{"formula": "InGaP2", "sg": "P-42c", "xc": "r²SCAN", "unit cell volume (16 atoms) [Å³]": 365.6, "volume per atom [Å³]": 22.85}
{"formula": "NaORb5STe", "sg": "P4mm, No. 99", "xc": "HISS", "unit cell volume (Z = 1) [Å³]": 376.4}
{"formula": "GeN2Si", "sg": "P-6m2, No. 187", "xc": "rev-vdW-DF2", "conventional cell volume [Å³]": 47.45, "number of atoms in the cell": 4, "volume per atom [Å³]": 11.86}
{"formula": "hcp elemental silver", "xc": "GGA-PBEsol", "unit-cell volume [Å³]": 33.39, "number of atoms in the cell": 2}
{"formula": "La2TiP2N6", "sg": "R-3m", "xc": "r²SCAN", "cell volume (hexagonal axes) [Å³]": 418.1, "number of formula units Z": 3}
{"formula": "Y2NiSi2", "sg": "C2/m", "xc": "r²SCAN", "volume of the conventional unit cell (20 atoms) [Å³]": 378.0}
{"formula": "GaScN2", "sg": "R-3m", "xc": "GGA-PBEsol", "unit cell volume (hexagonal axes) [Å³]": 123.6, "number of atoms in the cell": 12}
{"formula": "La3Sb", "sg": "Pm-3n", "xc": "r²SCAN", "unit cell volume [Å³]": 264.4, "number of atoms in the cell": 8, "volume per atom [Å³]": 33.05}